{"formula": "Bi1 P1 S4", "sg": "Ibca", "case": "(112) surface, S-terminated, with S, a half layer of S and 2 S beneath and, on the other side, terminated by 2 S, with a half layer of S and 2 S beneath", "xc": "r²SCAN+rVV10", "mean surface energy [J/m²]": 0.27, "mean tensile surface stress averaged over directions [N/m]": 0.2}
{"formula": "C36 HfZn2", "case": "(10-11) surface, Zn-terminated, with HfZn2 beneath and, on the other side, Hf-terminated, with Hf and Zn beneath", "xc": "r²SCAN", "mean surface energy [J/m²]": 1.77, "mean tensile surface stress averaged over directions [N/m]": 1.5}
{"formula": "B2 Fe1 Ta2", "sg": "P4/mbm", "case": "(110) surface, Ta-terminated, with 2 Fe beneath and, on the other side, B-terminated, with Ta2B2 beneath", "xc": "r²SCAN", "mean surface energy [J/m²]": 3.58, "mean tensile surface stress averaged over directions [N/m]": 3.8}
{"formula": "L21 Ru2FeSi", "case": "(111) surface, Si-terminated, with Ru beneath and, on the other side, Ru-terminated, with Fe beneath", "xc": "r²SCAN", "mean surface energy [J/m²]": 3.00, "mean tensile surface stress averaged over directions [N/m]": 1.9}
{"formula": "NiTiVS4", "sg": "Imma", "case": "(001) surface, ending in Ni over V2S4 and, on the other side, ending in Ti2S4 over Ni", "xc": "r²SCAN", "mean surface energy [J/m²]": 0.49, "mean tensile surface stress averaged over directions [N/m]": 0.5}
{"formula": "Co1 Fe1 Ga1 Ta1", "sg": "F-43m", "case": "(111) surface, terminated by a half layer of Fe, with Ga beneath and, on the other side, terminated by a half layer of Fe, with Ta beneath", "xc": "r²SCAN", "mean surface energy [J/m²]": 2.63, "mean tensile surface stress averaged over directions [N/m]": 2.6}
{"formula": "Ag2 Mg1 Se4 Ti1", "sg": "I-4", "case": "(001) surface, terminated by a half layer of AgMg, with 2 Se beneath", "xc": "r²SCAN+rVV10", "mean surface energy [J/m²]": 0.44, "filled surface states above valence top [eV]": 0.42, "mean tensile surface stress averaged over directions [N/m]": -0.4}
{"formula": "Au1 Si1 Th1", "sg": "P-6m2", "case": "(10-11) surface, Au-terminated, with Th beneath and, on the other side, Si-terminated, with Th beneath", "xc": "r²SCAN", "mean surface energy [J/m²]": 1.25, "mean tensile surface stress averaged over directions [N/m]": 0.7}
{"formula": "B1 Fe4 Tm1", "sg": "P6/mmm", "case": "(10-11) surface, Fe-terminated, with Fe and 2 Fe beneath and, on the other side, Tm-terminated, with Fe beneath", "xc": "r²SCAN", "mean surface energy [J/m²]": 2.34, "mean tensile surface stress averaged over directions [N/m]": 0.8}
{"formula": "As1 Hg1 In1 Se1", "sg": "R3m", "case": "(0001) surface, As-terminated, with In beneath and, on the other side, Hg-terminated, with Se beneath", "xc": "r²SCAN+rVV10", "mean surface energy [J/m²]": 0.95, "mean tensile surface stress averaged over directions [N/m]": 0.4}
{"formula": "NaVS2", "sg": "R3m", "case": "(10-11) surface, ending in S over V and, on the other side, ending in S over Na and V", "xc": "r²SCAN", "mean surface energy [J/m²]": 0.57, "mean tensile surface stress averaged over directions [N/m]": 0.0}
{"formula": "Nb3 O24 P6 Zr1", "sg": "R3", "case": "(10-11) surface, terminated by 2 O, with NbO beneath and, on the other side, P-terminated, with O, O and Nb beneath", "xc": "r²SCAN", "mean surface energy [J/m²]": 1.18, "mean tensile surface stress averaged over directions [N/m]": 0.3}